First-principles data

With PBEsol, harmonic, we obtain for Hf2Re3Ir [P6_3/mmc, hexagonal] a ratio of upper to lower edge frequency of the lowest phonon band gap (PBEsol, 1 if no gap) of 1, a PBEsol zero-point energy of 24.5 meV atom⁻¹, a vibrational contribution to the entropy at T = 298 K from DFT-PBEsol of 231.0 J/(mol K) and a harmonic Cv(298 K) from PBEsol of 144.0 J/(mol K).

Calculations on SrAgP [P6_3/mmc, hexagonal] (element: Sr) with PBEsol, harmonic yield a ratio of upper to lower edge frequency of the lowest phonon band gap (PBEsol, 1 if no gap) of 1.2, a PBEsol zero-point energy of 26.8 meV atom⁻¹, a vibrational contribution to the entropy at T = 298 K from DFT-PBEsol of 113.7 J/(mol K), a harmonic Cv(298 K) from PBEsol of 71.1 J/(mol K), a normalized first moment of the Sr partial phonon DOS (PBEsol) of 111 cm^-1 and a PBEsol rms displacement of Sr along one axis at 298 K of 0.097 Å.

With PBEsol, harmonic, we obtain for TaN [I41md] a ratio of upper to lower edge frequency of the lowest phonon band gap (PBEsol, 1 if no gap) of 1.83, a PBEsol zero-point energy of 70.4 meV atom⁻¹ and a vibrational contribution to the entropy at T = 298 K from DFT-PBEsol of 34.6 J/(mol K). As measured, TaN (phase not stated) has a standard entropy of 42.7 J/(mol K) (298 K).

With PBEsol, harmonic, we obtain for CsMgBr3 [Pm-3m] a ratio of upper to lower edge frequency of the lowest phonon band gap (PBEsol, 1 if no gap) of 1.09, a PBEsol zero-point energy of 18.6 meV atom⁻¹ and a vibrational contribution to the entropy at T = 298 K from DFT-PBEsol of 242.0 J/(mol K).

With PBEsol, harmonic, we obtain for Cs4Au3I13 [Im-3, cubic] (element: Cs) a ratio of upper to lower edge frequency of the lowest phonon band gap (PBEsol, 1 if no gap) of 1.4, a PBEsol zero-point energy of 11.6 meV atom⁻¹, a vibrational contribution to the entropy at T = 298 K from DFT-PBEsol of 1262 J/(mol K), a harmonic Cv(298 K) from PBEsol of 492 J/(mol K), a normalized first moment of the Cs partial phonon DOS (PBEsol) of 25 cm^-1 and a PBEsol rms displacement of Cs along one axis at 298 K of 0.338 Å.

Calculations on double perovskite Ba2NiMoO6 (element: Ni) with PBEsol, harmonic yield a ratio of upper to lower edge frequency of the lowest phonon band gap (PBEsol, 1 if no gap) of 1.04, a PBEsol zero-point energy of 57.1 meV atom⁻¹, a vibrational contribution to the entropy at T = 298 K from DFT-PBEsol of 225 J/(mol K), a harmonic Cv(298 K) from PBEsol of 203 J/(mol K), a normalized first moment of the Ni partial phonon DOS (PBEsol) of 200 cm^-1 and a PBEsol rms displacement of Ni along one axis at 298 K of 0.067 Å.

Calculations on TaAu2 [I4/mmm, tetragonal] (element: Au) with PBEsol, harmonic yield a ratio of upper to lower edge frequency of the lowest phonon band gap (PBEsol, 1 if no gap) of 1, a PBEsol zero-point energy of 20.2 meV atom⁻¹, a vibrational contribution to the entropy at T = 298 K from DFT-PBEsol of 127.8 J/(mol K), a normalized first moment of the Au partial phonon DOS (PBEsol) of 101 cm^-1, an average force constant of the Au atoms from DFT-PBEsol of 129 N/m and a PBEsol rms displacement of Au along one axis at 0 K of 0.0306 Å.

With PBEsol, harmonic, we obtain for Nb4SnB2S [P-6m2, hexagonal] a ratio of upper to lower edge frequency of the lowest phonon band gap (PBEsol, 1 if no gap) of 1.18, a PBEsol zero-point energy of 57.1 meV atom⁻¹, a vibrational contribution to the entropy at T = 298 K from DFT-PBEsol of 183.2 J/(mol K) and a harmonic Cv(298 K) from PBEsol of 161.6 J/(mol K).

Calculations on CsBa2LuS4 [Cmmm, orthorhombic] with PBEsol, harmonic yield a ratio of upper to lower edge frequency of the lowest phonon band gap (PBEsol, 1 if no gap) of 1, a PBEsol zero-point energy of 25.8 meV atom⁻¹, a vibrational contribution to the entropy at T = 298 K from DFT-PBEsol of 312.0 J/(mol K) and a harmonic Cv(298 K) from PBEsol of 190.4 J/(mol K).

With PBEsol, harmonic, we obtain for Ba2LuSbS2 [I4/mmm, tetragonal] a ratio of upper to lower edge frequency of the lowest phonon band gap (PBEsol, 1 if no gap) of 1, a PBEsol zero-point energy of 22.4 meV atom⁻¹, a vibrational contribution to the entropy at T = 298 K from DFT-PBEsol of 249.0 J/(mol K) and a harmonic Cv(298 K) from PBEsol of 144.6 J/(mol K).

With PBEsol, harmonic, we obtain for Ba2Be3O5 [P321, trigonal] a ratio of upper to lower edge frequency of the lowest phonon band gap (PBEsol, 1 if no gap) of 1.1, a PBEsol zero-point energy of 81.4 meV atom⁻¹, a vibrational contribution to the entropy at T = 298 K from DFT-PBEsol of 177 J/(mol K) and a harmonic Cv(298 K) from PBEsol of 171 J/(mol K).

With PBEsol, harmonic, we obtain for BiXeBr3 [I4_132, cubic] (element: Xe) a ratio of upper to lower edge frequency of the lowest phonon band gap (PBEsol, 1 if no gap) of 1, a PBEsol zero-point energy of 13.5 meV atom⁻¹, a vibrational contribution to the entropy at T = 298 K from DFT-PBEsol of 294.5 J/(mol K), a harmonic Cv(298 K) from PBEsol of 123.0 J/(mol K) and a normalized first moment of the Xe partial phonon DOS (PBEsol) of 24 cm^-1.